| crystal | symmetry | method | result |
|---|---|---|---|
| Au₄Ba₃Bi₂ | C2/m, #12 | r2SCAN+rVV10 | small-sphere absorption in water over the 400–700 nm range 20 μm²/μm³; small-sphere absorption in water over the 700–1350 nm range 5.6 μm²/μm³ |
| Nb12Zn3Sn | Pmmm | r2SCAN | 450 nm reflectance 57 %; 550 nm reflectance 59 %; 633 nm reflectance 63 %; 650 nm reflectance 63 % |
| LuPt₈ | I4/mmm, #139 | r2SCAN | ρ 20.15 g/cc; energy relative to the most stable decomposition products 10 meV atom⁻¹; crystal binding energy relative to isolated atoms 6.02 eV atom⁻¹; DOS at EF 1.07 per eV per atom |
| CaInGaTe4 | I-4 | PBEsol | softest optical mode frequency at q = 0 (negative if unstable) 51.92 cm^-1 |